Simulation summary

We ran HSE06+D3 on C20H18O2N4 [P-1] and found that its unit cell volume is 431.2 Å³ and its number of atoms in the cell is 44.
We ran r2SCAN+rVV10 on Ti4NbTe8 [C2/m] and found that its unit cell volume (26 atoms) is 678.3 Å³.
We ran PET-OMat-S (machine-learned potential) on CoPd3Ni8 [C2/m] and found that its unit-cell volume is 288.3 Å³ and its number of formula units Z is 2.
When W2ReS3Se3 [Cm, no. 8] is calculated with rVV10, the cell volume V (18 atoms) is 356.8 Å³.
We ran r²SCAN on Tl2PdS2 [Cmc21, no. 36] and found that its cell volume V (Z = 4) is 496.5 Å³.
When La2Rh4InGe3 [P-4m2, no. 115] is calculated with r²SCAN, the volume of the unit cell (Z = 1) is 192.9 Å³.
When Ta3V5N10 [Cmcm] is calculated with r²SCAN, the volume of the unit cell (72 atoms) is 711.4 Å³ and the volume per atom is 9.880 Å³.
When C7H7ClN2O [P-1, no. 2] is calculated with rVV10, the unit cell volume (Z = 2) is 355.9 Å³.
When CoPtCu3 [Cm] is calculated with PBEsol, the conventional cell volume is 121.7 Å³ and the number of atoms in the cell is 10.
We ran PBE on RuNiSi4 [R-3m, no. 166] and found that its volume of the unit cell (hexagonal axes) is 258.2 Å³ and its number of formula units Z is 3.
When AgAuGa2S8 [P-1, no. 2] is calculated with PBEsol, the unit-cell volume is 221.6 Å³ and the number of atoms in the cell is 12.
We ran PET-OMAD-S+D3(BJ) (machine-learned potential) on Li2AgAuTiS4 [I222, no. 23] and found that its unit cell volume is 331.1 Å³ and its number of formula units Z is 2.